First-principles data

| compound | symmetry | method | result |
|---|---|---|---|
| Hf3SiO8 | I-42m | r²SCAN | unit cell volume 253.4 Å³; number of atoms in the cell 24; volume per atom 10.56 Å³ |
| BeCd3S2Se2 | R3m | HSE06 | unit cell volume (hexagonal axes) 580.5 Å³; number of atoms in the cell 24 |
| Cu2HgSnTe3Se | Cm | PBEsol | unit cell volume 449.2 Å³; number of formula units Z 2; volume per atom 28.07 Å³ |
| SrAg2Pd | Cmcm | HSE06 | unit cell volume 363.6 Å³; number of formula units Z 4 |
| defect chalcopyrite mercury thiogallate | - | BEEF-vdW | unit cell volume (14 atoms) 337.5 Å³ |
| TaMoAu2 | Cmmm | PBEsol | unit cell volume (Z = 2) 131.0 Å³ |
| Zn2Mo3O8 | P63mc | revPBE | unit cell volume 300.0 Å³; number of atoms in the cell 26; volume per atom 11.54 Å³ |
| Zr5C2N3 | P-6m2 | r²SCAN | unit cell volume (Z = 1) 128.2 Å³ |
| Sr5Nb4O15 | P-3m1 | PBEsol | unit cell volume (Z = 1) 315.2 Å³ |
| VFe2Ni | R-3m | PBEsol | unit cell volume (hexagonal axes, Z = 3) 132.8 Å³ |
| β-PbO2 | P42/mnm | MACE-MPA-0 (machine-learned potential) | unit cell volume (6 atoms) 89.19 Å³ |
| Zn2HfO4 | Cmmm | PBEsol | unit cell volume 164.9 Å³; number of atoms in the cell 14 |
| CaTi2SnO6 | Fm-3m | PBEsol | unit cell volume 465.4 Å³; number of atoms in the cell 40 |
| CaYAl2Ta4O12 | Pmmm | r2SCANh | unit cell volume (Z = 2) 454.4 Å³ |
| ScInS2 | P63/mmc | r²SCAN | unit cell volume (Z = 2) 180.2 Å³ |
| STO (SrTiO3) | C2/m | r2SCANh | unit cell volume (Z = 12) 844.2 Å³ |
| TlTaOI4 | C2 | r2SCAN+rVV10 | unit cell volume (14 atoms) 446.9 Å³; volume per atom 31.92 Å³ |
| D03 Mg3Y | Fm-3m | rSCAN | unit cell volume (16 atoms) 390.7 Å³ |
| Ag5In | P-62m | HSE06 | unit cell volume (Z = 1) 109.9 Å³ |
| RuIr4 | I4/m | r²SCAN | unit cell volume 140.5 Å³; number of atoms in the cell 10; volume per atom 14.05 Å³ |
| germanium carbide (GeC) | Cm | PBE | unit cell volume 204.9 Å³; number of atoms in the cell 16 |
| TlOH | R3m | optB86b-vdW | unit cell volume (hexagonal axes) 164.7 Å³; number of atoms in the cell 9; volume per atom 18.30 Å³ |
| wurtzite indium antimonide | P63mc | PET-MAD-S 1.6 (machine-learned potential) | unit cell volume 139.8 Å³; number of atoms in the cell 4 |
| Co3Ni4Cu3 | P3m1 | EAM (force field) | unit cell volume 113.2 Å³; number of formula units Z 1; volume per atom 11.32 Å³ |